{"formula": "FeNiSi", "sg": "P63/mmc", "xc": "r²SCAN", "shortest Ni–Si distance [angstrom]": 2.28, "distance between nearest iron atoms [angstrom]": 2.48}
{"formula": "Nb2Ni3Pt4", "sg": "C2/m", "xc": "r²SCAN", "shortest Nb–Ni distance [angstrom]": 2.59, "shortest Ni–Pt distance [angstrom]": 2.62, "distance between nearest platinum atoms [angstrom]": 2.70}
{"formula": "Sr3Pt8Au", "sg": "R3m", "xc": "r²SCAN", "distance between nearest platinum atoms [angstrom]": 2.70, "shortest Sr–Pt distance [angstrom]": 3.08, "shortest Pt–Au distance [angstrom]": 3.09}
{"formula": "Pd2Pt9Zn", "sg": "P4/mmm", "xc": "r²SCAN", "distance between nearest platinum atoms [angstrom]": 2.74, "shortest Pt–Zn distance [angstrom]": 2.74, "shortest Pd–Pt distance [angstrom]": 2.76}
{"formula": "Ba2CoReO6", "sg": "Fm-3m", "xc": "r2SCAN+U", "shortest Re–O distance [angstrom]": 1.92, "shortest Co–O distance [angstrom]": 2.13, "shortest Ba–O distance [angstrom]": 2.86}
{"formula": "K6GaP5", "sg": "Pmmn", "xc": "r2SCAN+rVV10", "distance between nearest phosphorus atoms [angstrom]": 2.22, "shortest Ga–P distance [angstrom]": 2.25, "shortest K–P distance [angstrom]": 3.14, "distance between nearest potassium atoms [angstrom]": 3.35}
{"formula": "C9H9N3O5", "sg": "P21", "xc": "r2SCAN+rVV10", "shortest H–N distance [angstrom]": 1.02, "shortest C–H distance [angstrom]": 1.08, "shortest O–N distance [angstrom]": 1.22, "shortest C–O distance [angstrom]": 1.23, "distance between nearest carbon atoms [angstrom]": 1.38}
{"formula": "Y5GeSe5", "sg": "C2/m", "xc": "r2SCAN+rVV10", "shortest Y–Se distance [angstrom]": 2.81, "shortest Y–Ge distance [angstrom]": 2.82}